Al7BN8 in Cm, magnesium dopant on an aluminum site (Mg_Al), site 4b at 0.34 0.24 0.17, in the growth that favours it most
functional: r2SCAN with HSE06 band edges
remark: further charges may be stable
defect formation energy E^f for a mid-gap Fermi level: 0.45 eV

MgZnSe2 in R3m, Li on Zn's site, in the growth that favours it most
functional: r2SCAN+rVV10 with HSE06 band edges
remark: further charges may be stable
defect formation energy E^f for a mid-gap Fermi level: 0.19 eV

Rb2AgNbS4 in Fddd, interstitial hydrogen (H_i), in the growth that favours it most
functional: r2SCAN+rVV10 with HSE06 band edges
defect formation energy E^f for a mid-gap Fermi level: 1.81 eV

Cu2InBSe4 in I-4, magnesium dopant on an indium site (Mg_In), in the growth that favours it most
functional: r2SCAN with HSE06 band edges
defect formation energy E^f for a mid-gap Fermi level: -0.14 eV